Computed values

According to r2SCAN meta-GGA, Pt5Zn4Al in #123 has a plasma frequency of 7.17 eV, a rms Fermi velocity of 11.8 ×10⁵ m/s, a resistivity times mean free path of 11.9 ×10⁻¹⁶ Ω m², a lowest plasma frequency of 6.45 eV, a highest plasma frequency of 8.45 eV and a resistivity times mean free path along best axis of 8.87 ×10⁻¹⁶ Ω m².
According to r²SCAN+rVV10, Fm-3m triiron aluminide (100)/C2/m bismuth disulfide (10-1) has a shortest distance across of 2.21 Å.
At the r²SCAN+rVV10 level, P-3m1 SrMg2N2(10-11) on P63/mmc WSe2(0001), fit 2 shows a work of separation of 0.473 J/m², a shortest distance across of 2.86 Å and an interface dipole of -0.978 eV.
At the r²SCAN+rVV10 level, FrCeS2 in R-3m shows an electron effective mass of 0.67 m_e.
According to r2SCAN meta-GGA, TaFeRuIr in #47 has an elastic constant (C44) of 125 GPa, an elastic constant (C55) of 160 GPa and an elastic constant (C66) of 160 GPa.
At the r²SCAN+rVV10 level, hexagonal barium aluminate in #173 shows a bulk modulus of 94 GPa.
According to r2SCAN meta-GGA, VS in P-6m2 has a permittivity at 633 nm (ε1) of 6.7 and a permittivity at 633 nm (ε2) of 21.
According to r²SCAN+U, FeV5O12 in #1 has a formation energy of -2.29 eV/atom.
At the r²SCAN + SOC level, holes in SrMgSi in #62 (remark: The undoped crystal's own electrons and holes change the coefficient by 10 μV/K or more up to 10¹⁸ per cm³ at 300 K, up to 10¹⁹ at 600 K and up to 10²⁰ at 900 K, and the second set's often at heavier doping and lower temperature too. Those values, of which some even have their sign reversed, hang on the gap, and on giving electrons and holes the same relaxation time. r2SCAN usually makes a gap too narrow. HSE06 gives these bands a gap of 0.35 eV) shows a Seebeck coefficient at 900 K (doping 1e+18 per cm³) of -46 μV/K, a Seebeck coefficient at 900 K (doping 1e+19 per cm³) of 13 μV/K, a Seebeck coefficient at 900 K (doping 1e+20 per cm³) of 212 μV/K and a Seebeck coefficient at 900 K (doping 1e+21 per cm³) of 97 μV/K.
According to r²SCAN+rVV10, LiLa3Ti4O12 in #8 (remark: the magnetic order is undecided) has a largest atomic moment of 0.32 μB, a magnetisation of 0.00 T, a size of the spin polarisation at Fermi level of 0.00 % and a lead of parallel spins over the best other order of -1 meV per magnetic atom.
According to r²SCAN + SOC, holes in Ba5Ti2N6 in P-1 has a highest power factor over relaxation time (300 K) of 10 ×10¹⁰ W/(m K² s).
According to r2SCAN meta-GGA, Zr3Co2Ga4 in #174 has a shear modulus of 71.5 GPa, a Young's modulus of 183 GPa, a Poisson ratio of 0.28, a density of 7.69 g/cm³, a hydrostatic bulk modulus of 138 GPa and a universal anisotropy index of 0.70.